Computed values

At the HSE06 level, a zirconium-for-hafnium substitution paired with a magnesium-for-hafnium substitution (Zr_Hf–Mg_Hf) in monoclinic HfO2 (P21/c, No. 14) (remark: the host may rearrange around Mg_Hf–Zr_Hf(+1); a lower state of Mg_Hf–Zr_Hf(+1) may be missing; shallow levels aren't counted) shows a max. stable charge state of 1 e.
According to HSE06, a gallium-site vacancy paired with a selenium-for-arsenic substitution (V_Ga–Se_As) in GaAs (remark: shallow levels aren't counted) has a max. stable charge state of 0 e and a lowest stable charge state q_min of -2 e.
According to HSE06, an yttrium-for-hafnium substitution paired with a lanthanum-for-zirconium substitution (Y_Hf–La_Zr) in ordered Hf0.5Zr0.5O2 (Pc, No. 7) (ordered arrangement of the alloy atoms) (remark: the host may rearrange around La_Zr–Y_Hf(+2); shallow levels aren't counted) has a max. stable charge state of 2 e.
At the HSE06 level, a nitrogen-for-oxygen substitution paired with a copper-for-zinc substitution (N_O–Cu_Zn) in ZnO (remark: shallow levels aren't counted) shows a max. stable charge state of 3 e and a lowest stable charge state q_min of -1 e.
According to HSE06, Mg on Si's site next to a vacancy of C in 4H-SiC (P63mc) (remark: shallow levels aren't counted) has a max. stable charge state of 1 e and a lowest stable charge state q_min of -2 e.
According to HSE06, a tungsten-for-molybdenum substitution paired with a chlorine-for-sulfur substitution (W_Mo–Cl_S) in 2H-MoS2 (remark: shallow levels aren't counted) has a max. stable charge state of 1 e and a lowest stable charge state q_min of 0 e.
At the HSE06 level, an oxygen divacancy (V_O–V_O) in rutile GeO2 (P42/mnm, No. 136) (remark: v_O–v_O(+4) may not be converged; shallow levels aren't counted) shows a max. stable charge state of 4 e.